Calculated properties

At the r2SCAN level, Ag9BS6 in P1 shows a volume of 19 Å3/atom.

According to HSE06, the (Si<sub>Hf</sub>–V<sub>Zr</sub>) defect complex in HZO in Pc (ordered mixed crystal) (remark: Si_Hf–v_Zr(0) can rearrange into a lower defect; the host may rearrange around Si_Hf–v_Zr(0); the host may rearrange around Si_Hf–v_Zr(-1); Si_Hf–v_Zr can rearrange into a lower defect) has an ε(0/-1) − E<sub>v</sub> of 1.36 eV and an E<sub>c</sub> − ε(0/-1) of 4.22 eV.